Computed values

With DFT-PBEsol, we obtain for In2B3NSb4 (space group R3m) a conventional cell volume (hexagonal axes) of 594.5 Å³ and a number of atoms in the cell of 30.

Calculations on Ba2CN2Br2 (space group C2/m, #12) with DFT-PBEsol yield a conventional cell volume (14 atoms) of 360.8 Å³.

Calculations on niobium molybdenum germanide (Nb2MoGe2) (space group P4/mbm, #127) with HSEsol yield a conventional cell volume of 157.0 Å³, a number of atoms in the cell of 10 and a volume per atom of 15.70 Å³.

With MACE-MPA-0 (machine-learned potential), we obtain for the Ti-Ru-Co-Cu compound Ti3RuCoCu (space group P4mm, #99) a conventional cell volume of 84.88 Å³ and a number of formula units Z of 1.

With DFT-r2SCAN, we obtain for ScAl2 (space group P6/mmm) a conventional cell volume (Z = 1) of 54.60 Å³.

With vdW-DF3-opt2, we obtain for scandium indium oxide (ScInO) (space group R-3m, #166) a conventional cell volume (hexagonal axes) of 315.5 Å³ and a number of formula units Z of 6.

With DFT-HSE06, we obtain for barium palladium germanide (BaPdGe3) (space group I4mm, #107) a conventional cell volume of 216.7 Å³ and a number of atoms in the cell of 10.

With HISS, we obtain for the Ta-Ni-Cd compound TaNi6Cd (space group P4/mmm, #123) a conventional cell volume (Z = 1) of 96.64 Å³ and a volume per atom of 12.08 Å³.

With MACE-MPA-0 (machine-learned potential), we obtain for ytterbium manganese antimonide (YbMn2Sb2) (space group P-3m1, #164) a conventional cell volume of 126.3 Å³ and a number of formula units Z of 1.

With r²SCAN+rVV10, we obtain for chalcopyrite GaCuS2 a conventional cell volume (Z = 4) of 294.1 Å³ and a volume per atom of 18.38 Å³.

Calculations on the Ta-W-Mn compound Ta4WMn5 (space group P4/mmm, #123) with DFT-PBEsol yield a conventional cell volume (Z = 1) of 136.8 Å³.

With DFT-r2SCAN, we obtain for the Ba-Al-Sn-Bi compound BaAlSnBi (space group I4/mmm, #139) a conventional cell volume of 514.2 Å³, a number of formula units Z of 4 and a volume per atom of 32.14 Å³.

With DFT-r2SCAN, we obtain for Sr2CoPdN (space group P4/mmm) a conventional cell volume (Z = 1) of 102.3 Å³.

With DFT-r2SCAN, we obtain for SrNiZnAl2 (space group I4mm) a conventional cell volume of 192.2 Å³ and a number of atoms in the cell of 10.

Calculations on ordered Ga0.5Al0.5N (space group Pca21, #29) with PET-MAD-S 1.6 (machine-learned potential) yield a conventional cell volume (16 atoms) of 174.3 Å³.

Calculations on Cs4MgCdSn2 (space group Cm) with DFT-r2SCAN yield a conventional cell volume of 2268 Å³ and a number of formula units Z of 6.